Simulation summary

| Formula | Space group | Theory | Remark | Result |
|---|---|---|---|---|
| rhombohedral Hf$_{4}$As$_{3}$Te$_{2}$ | R3m | r2SCAN+rVV10 | - | magnetic moment per formula unit 0.00 μB |
| Cs3BSe3 | R-3c | DFT-r2SCAN | - | net magnetic moment 0.00 μB/formula unit |
| orthorhombic CrBa$_{2}$F$_{6}$ | Pmmm | r2SCAN+U | - | magnetic moment 0.00 μB/formula unit |
| monoclinic Ti$_{2}$I$_{5}$Br | Cm | r2SCAN+rVV10 | another spin order may be lower | total spin moment per formula unit 2.0 μB |
| ilmenite-type SnMgO$_{3}$ | R$\bar{3}$ | HSE06+D3 | - | magnetic moment per formula unit 0.00 μB |
| cubic Sm$_{4}$N | Pm$\bar{3}$m | DFT-r2SCAN | 4f moments left out | magnetic moment per formula unit 0.00 μB |
| Cu2SnTe3 | Cc | r2SCAN+rVV10 | - | net magnetic moment 0.00 μB/formula unit |
| cubic RhFeMnSi | F$\bar{4}$3m | DFT-r2SCAN | - | total magnetic moment 0.00 μB per formula unit |
| orthorhombic SbSeI | Pnma | r2SCAN+rVV10 | - | net moment m per formula unit 0.00 μ_B |
| ScWO4 | P21 | r2SCAN+U | the magnetic order is undecided | total magnetization 1.00 μB per formula unit |
| orthorhombic Mn$_{4}$Li$_{4}$PAs$_{3}$ | Amm2 | DFT-PBEsol | another spin order may be lower | total magnetic moment 6.02 μB per formula unit |
| Ca15FeS16 | I4/mmm | DFT-r2SCAN | the magnetic order is undecided | total magnetic moment per formula unit 4.00 μB |
| monoclinic Ti$_{16}$O$_{31}$ | Cm | r2SCAN+U | - | net moment 0.00 μB/formula unit |
| Gd(OH)Se | P21/m | DFT-r2SCAN | - | total magnetic moment 0.00 μB per formula unit |
| tetragonal In$_{14}$Mg$_{4}$Sb$_{17}$ | I$\bar{4}$m2 | r2SCAN+rVV10 | - | total magnetic moment per formula unit 0.00 μB |
| orthorhombic ZnNi$_{2}$Co$_{2}$La | Ama2 | DFT-PBE | another spin order may be lower | total magnetic moment 2.38 μB per formula unit |
| tetragonal ZnPd$_{15}$Th$_{4}$ | P4/mmm | DFT-r2SCAN | - | magnetic moment 0.00 μB/formula unit |
| trigonal Fe$_{4}$BaO$_{7}$ | P312 | DFT-r2SCAN | - | net magnetic moment 0.00 μB/formula unit |
| orthorhombic RuNiFeNb | Pmmm | DFT-r2SCAN | - | magnetic moment 2.63 μB per formula unit |
| orthorhombic PbInFe$_{2}$ | Imm2 | DFT-r2SCAN | another spin order may be lower | magnetic moment 4.98 μB/formula unit |
| cubic WMgPb$_{2}$O$_{6}$ | - | DFT-r2SCAN | - | magnetic moment 0.00 μB per formula unit |
| orthorhombic AlNiIrFe | Pmmm | WC | another spin order may be lower | magnetic moment 3.48 μB per formula unit |
| trigonal Al$_{11}$Cs$_{3}$O$_{18}$ | P$\bar{3}$m1 | DFT-r2SCAN | - | total magnetic moment 0.00 μB/formula unit |
| FePtCo6 | P4/mmm | DFT (LDA) | another spin order may be lower | total magnetic moment per formula unit 11.95 μB |
| GdGa3O6 | R3 | DFT-r2SCAN | another spin order may be lower | net magnetic moment 7.0 μB/formula unit |
| hexagonal Au$_{2}$La | P6/mmm | DFT-r2SCAN | - | total spin moment 0.00 μB per formula unit |
| monoclinic IrZrPtS$_{5}$ | P2/m | r2SCAN+rVV10 | - | total magnetic moment 0.00 μB per formula unit |
| NaCa3C16Cl3 | P3m1 | r2SCAN+rVV10 | - | total magnetic moment 0.00 μB per formula unit |
| tetragonal Ni$_{9}$FeHf$_{2}$ | P4/mmm | DFT-r2SCAN | - | total spin moment 5.36 μB per formula unit |
| tetragonal AuKTe$_{2}$ | P4/mbm | HSEsol | - | net magnetic moment 0.00 μB/formula unit |
| tetragonal Ti$_{2}$Sr$_{2}$BaO$_{7}$ | I4/mmm | DFT-r2SCAN | - | total spin moment per formula unit 0.00 μB |
| cubic CdPt$_{4}$Gd | F$\bar{4}$3m | DFT-r2SCAN | the magnetic order is undecided | magnetic moment 0.00 μB per formula unit |